First-principles data

RbBiF₆ (R3̄)
functional: r2SCAN
rms thermal displacement of Rb atoms parallel to c at 298 K: 0.169 Å
rms vibrational amplitude of rubidium in a direction perpendicular to c at 298 K: 0.160 Å
rms thermal displacement of Bi atoms parallel to c at 298 K: 0.146 Å
rms vibrational amplitude of bismuth in a direction perpendicular to c at 298 K: 0.127 Å
rms thermal displacement of F atoms parallel to c at 298 K: 0.202 Å
rms vibrational amplitude of fluorine in a direction perpendicular to c at 298 K: 0.173 Å

TaTi₂N₃ (R32)
functional: PBEsol+DMFT
largest screened d-shell local moment in the paramagnetic phase: 0.182 μ_B
maximum equal-time d-shell moment: 1.442 μ_B
quasiparticle mass enhancement: 1.149

MgCuP (Pnma), holes
functional: r2SCAN with spin–orbit coupling
remark: The undoped crystal's own electrons and holes change the coefficient by 10 μV/K or more up to 10¹⁸ per cm³ at 300 K, up to 10¹⁹ at 600 K and up to 10²⁰ at 900 K, and the second set's often at heavier doping and lower temperature too. Those values, of which some even have their sign reversed, hang on the gap, and on giving electrons and holes the same relaxation time. r2SCAN usually makes a gap too narrow. HSE06 gives these bands a gap of 0.50 eV
S at carrier concentration 1e+18 cm⁻³ and T = 600 K: 22 μV/K
S at carrier concentration 1e+19 cm⁻³ and T = 600 K: 192 μV/K
S at carrier concentration 1e+20 cm⁻³ and T = 600 K: 178 μV/K
S at carrier concentration 1e+21 cm⁻³ and T = 600 K: 59 μV/K

RbKNaCuF₆ (F4̄3m)
functional: LAK
calculated band gap: 2.1 eV

AgAl₃As₂Se₂ (P4̄m2), Vac(Al) center, crystallographic site 2f, (x, y, z) = (0.5, 0.5, 0.26)
functional: r2SCAN with HSE06 band edges
(2−/3−) level relative to the valence band maximum: 1.40 eV
(2−/3−) level's depth below the conduction band minimum: 0.66 eV

Y₂Pd₂O₇ (Fd3̄m)
functional: r2SCAN
volume per atom: 12 Å³/atom

Al₅P₂As₃ (I4̄m2), (110) biaxial strain, ε_∥ = +2%, ε_⊥ = 0
functional: r2SCAN
calculated band gap: 1.7 eV

CaCu₂O₄ (Pmna)
functional: r2SCAN
Ca rms displacement from equilibrium along a, ⟨u_a²⟩^(1/2), at 298 K: 0.076 Å
rms displacement of Ca along the b axis at 298 K: 0.088 Å
rms thermal displacement of Ca atoms parallel to c at 298 K: 0.089 Å
Cu rms displacement from equilibrium along a, ⟨u_a²⟩^(1/2), at 298 K: 0.063 Å
rms displacement of Cu along the b axis at 298 K: 0.090 Å
rms thermal displacement of Cu atoms parallel to c at 298 K: 0.076 Å

PdCuP (F4̄3m)
functional: r2SCAN
shortest Cu–P bond length: 2.42 Å
shortest Pd–P bond length: 2.42 Å

Li₂AgSnF₈ (Cmmm)
functional: HSE06
calculated smallest direct gap: 3.08 eV
calculated SOC-corrected band gap: 3.04 eV

Sr₂Ge(001) on LiI(100)
functional: r2SCAN+rVV10
ideal work of separation (W_sep): 0.564 J m⁻²
minimum interfacial distance: 2.49 Å
interfacial dipole energy: -0.236 eV

delafossite AgAlO2 (R-3m)
functional: RPA on RPBE's orbitals, for r2SCAN's lowest face
surface formation energy calculated within the random-phase approximation (RPA): 0.98 J m⁻²

LiUTiSe₄ (Imma)
functional: r2SCAN
shortest Li–Se bond length: 2.54 Å
shortest Ti–Se bond length: 2.64 Å
shortest U–Se bond length: 2.83 Å

BaRhO₂ (Cmcm)
functional: r2SCAN
d ln M/d ln V: 0.40
B: 84.6 GPa

Ba2LaAg5S6 (C2/m), electrons
functional: HSE06 with spin–orbit coupling
S at carrier concentration 1e+18 cm⁻³ and T = 300 K: -468 μV/K
S at carrier concentration 1e+19 cm⁻³ and T = 300 K: -274 μV/K
S at carrier concentration 1e+20 cm⁻³ and T = 300 K: -105 μV/K
S at carrier concentration 1e+21 cm⁻³ and T = 300 K: -16 μV/K

m-ZrO₂, (Si(Zr)–Vac(O)) defect complex
functional: HSE06
(2+/0) level relative to the valence band maximum: 4.03 eV
(2+/0) level's depth below the conduction band minimum: 1.17 eV
(0/−) level relative to the valence band maximum: 4.53 eV
(0/−) level's depth below the conduction band minimum: 0.68 eV
(−/2−) level relative to the valence band maximum: 5.01 eV
(−/2−) level's depth below the conduction band minimum: 0.20 eV